First-principles data

| Crystal | Space group | Theory | Remark | Result |
|---|---|---|---|---|
| BaPtZn | P6₃/mmc | r2SCAN | - | volume of the unit cell (Z = 2) 156.4 Å³ |
| Zr2In3Al3 | P-4m2 | LDA | - | volume of the unit cell (8 atoms) 151.0 Å³ |
| TiSn₂Se₆ | C2/m | r2SCAN+rVV10 | - | conventional cell volume 454.0 Å³; number of formula units Z 2 |
| TiCoSi | Pnma | HSEsol | - | unit-cell volume 148.4 Å³; number of formula units Z 4; volume per atom 12.37 Å³ |
| BaFe₂P₂I₂ | Immm | PBEsol | - | unit cell volume 361.0 Å³; number of formula units Z 2 |
| HfAu | Pmma | HSE06 | doubtful: it relaxed to a cell whose proportions differ from the given one's by over 8% | volume of the unit cell 77.86 Å³; number of formula units Z 2 |
| Sr₂(HF₂)(PF₆)F₂ | P1̄ | r2SCAN | - | cell volume (Z = 1) 183.5 Å³ |
| CrTiF₈ | P1̄ | r2SCAN+U+rVV10 | - | unit cell volume (40 atoms) 513.2 Å³; volume per atom 12.83 Å³ |